First-principles data

PET-OMAD-S (machine-learned potential) run on Cu3Au-type PdCu₃ finished: volume of the unit cell = 48.83 Å³, number of formula units Z = 1, volume per atom = 12.21 Å³
r²SCAN run on In₂B₃N₃P₂ [I4̄m2] finished: volume of the unit cell (20 atoms) = 262.1 Å³, volume per atom = 13.10 Å³
HSE06 run on CaLaCoGa [F-43m] (remark: not the ground state) finished: unit cell volume (Z = 4) = 405.1 Å³
vdW-DF-cx run on InGaAsSb [Cm] finished: unit cell volume = 468.2 Å³, number of formula units Z = 4
PET-MAD-S 1.6 (machine-learned potential) run on Ti₄N₃ [I4/mmm] finished: unit-cell volume = 150.0 Å³, number of formula units Z = 2
HSE06+D3 run on Cu₂BeSnTe₄ [I4̄] finished: unit cell volume (Z = 2) = 411.7 Å³
r2SCAN+U+rVV10 run on Cs₂MoSCl₅ [I4mm] finished: unit cell volume (18 atoms) = 525.4 Å³
r²SCAN run on Zn2Be2Se3S [Pmn21] finished: cell volume = 305.1 Å³, number of formula units Z = 2
PBE run on Hg₂PCl [R3m] finished: conventional cell volume (hexagonal axes) = 362.6 Å³, number of atoms in the cell = 12
PBE run on La₃Ga [Pm3̄m] finished: volume of the unit cell (Z = 1) = 121.0 Å³
LDA run on AlIn₅P₆ [P3̄1m] finished: unit cell volume = 234.4 Å³, number of formula units Z = 1
r²SCAN run on La₃Co₃Bi [P2₁/m] finished: unit cell volume (14 atoms) = 357.8 Å³
r²SCAN run on Sc₆S₅ [R3̄m] finished: unit cell volume (hexagonal axes) = 619.7 Å³, number of formula units Z = 3
rev-vdW-DF2 run on TaMoSe2Te2 [P-6m2] finished: volume of the unit cell = 140.9 Å³, number of formula units Z = 1
PBE run on LaY4P5 [R-3m] finished: conventional cell volume (hexagonal axes) = 711.0 Å³, number of atoms in the cell = 30, volume per atom = 23.70 Å³
PET-OMAD-S (machine-learned potential) run on Sc₃AgAu₂Al₃ [P31c] finished: conventional cell volume = 326.7 Å³, number of atoms in the cell = 18
r2SCAN+rVV10 run on C₁₀H₁₄Cl₄ [P2₁] finished: unit-cell volume (56 atoms) = 584.1 Å³
PBE+D3(BJ) run on WMo₂ReS₈ [Imm2] finished: cell volume (Z = 2) = 412.6 Å³
r²SCAN run on Er₃Ni₂Al₂Si₂ [Amm2] finished: cell volume (Z = 2) = 316.3 Å³
PBEsol run on CsBC [P-6m2] finished: unit-cell volume = 43.76 Å³, number of formula units Z = 1, volume per atom = 14.59 Å³
r²SCAN run on Cs₃Li₂Y₅O₁₀ [P3m1] finished: conventional cell volume = 328.6 Å³, number of formula units Z = 1, volume per atom = 16.43 Å³
HSEsol run on LaNi₁₂B₆ [Cmc2₁] finished: unit-cell volume = 748.6 Å³, number of atoms in the cell = 76, volume per atom = 9.850 Å³
PBEsol run on Cs₂SnGeI₆ [P4/m] finished: conventional cell volume = 428.8 Å³, number of formula units Z = 1, volume per atom = 42.88 Å³
GFN1-xTB (tight binding) run on HfV₃C₄ [Pm3̄m] finished: cell volume V = 76.78 Å³, number of atoms in the cell = 8, volume per atom = 9.597 Å³